With optB88-vdW, we obtain for Mg2Zn4S2Te3Se (space group C2) a direction-averaged hole mass mh (harmonic mean) of 0.300 m₀.
With TASK, we obtain for C2H10N2O5 (space group P21212) (remark: doubtful) a direction-averaged hole mass mh (harmonic mean) of 5.581 m₀.
With r²SCAN, we obtain for In2GaAlP3Bi (space group Cm) (remark: doubtful: the gap is so narrow that the bands may be inverted) a direction-averaged hole mass mh (harmonic mean) of 0.094 m₀.
With PBEsol, we obtain for HSbSr2 (space group P4/nmm) a direction-averaged hole mass mh (harmonic mean) of 0.507 m₀, a shear modulus (VRH average) of 28.71 GPa, an aggregate Young's modulus Y (VRH) of 68.97 GPa, a second-order elastic constant C11 of 72.74 GPa and a second-order elastic constant C12 of 22.57 GPa.